When tetragonal Pb4HgS5 [I4, tetragonal] is calculated with LAK, the unit cell volume is 551.2 Å³ and the number of atoms in the cell is 20. We ran r²SCAN+rVV10 on hexagonal W2TiO6 [P-6m2, hexagonal] and found that its unit cell volume is 104.2 Å³ and its number of atoms in the cell is 9. When rhombohedral Na4Rh3VS8 [R-3m, rhombohedral] is calculated with r2SCAN, the unit cell volume (hexagonal axes) is 853.9 Å³ and the number of atoms in the cell is 48. When rhombohedral Sn4S5Se3 [R3m, rhombohedral] is calculated with r2SCAN, the unit cell volume (hexagonal axes, 36 atoms) is 901.1 Å³. When orthorhombic Y5RuSn2 [Pnma, orthorhombic] is calculated with r2SCAN, the unit cell volume is 867.2 Å³ and the number of formula units Z is 4. When orthorhombic SrPdSb [Pnma, orthorhombic] is calculated with PBE, the unit cell volume is 303.6 Å³ and the number of formula units Z is 4. We ran HSE06 on tetragonal ZrTi2AgN [P4/mmm, tetragonal] and found that its unit cell volume is 76.03 Å³ and its number of formula units Z is 1. When RuMo8S15 [Cm] is calculated with r²SCAN+rVV10, the unit cell volume (Z = 2) is 846.2 Å³ and the volume per atom is 17.63 Å³.